r²SCAN+rVV10 with HSE06 band edges gives a Mo vacancy in W₂MoSe₆ (space group P6̄m2) (in the growth that favours it most) a ΔE_f(q = +2) with the Fermi energy at the VBM of 4.07 eV, a ΔE_f(q = +1) with the Fermi energy at the VBM of 3.59 eV, a ΔE_f(q = 0) with the Fermi energy at the VBM of 3.67 eV, a ΔE_f(q = -1) with the Fermi energy at the VBM of 4.06 eV, a ΔE_f(q = -2) with the Fermi energy at the VBM of 4.94 eV and a ΔE_f(q = -3) with the Fermi energy at the VBM of 5.95 eV.